| Compound | Theory | Average linear thermal expansion coefficient at 100 K [ppm/°C] | Average linear thermal expansion coefficient at 200 K [ppm/°C] | Average linear thermal expansion coefficient at 300 K [ppm/°C] | Average linear thermal expansion coefficient at 400 K [ppm/°C] | Average linear thermal expansion coefficient at 500 K [ppm/°C] | Average linear thermal expansion coefficient at 700 K [ppm/°C] |
|---|---|---|---|---|---|---|---|
| rocksalt MnN | r²SCAN | 3.1 | 7.6 | 9.7 | 10.7 | 11.2 | 11.7 |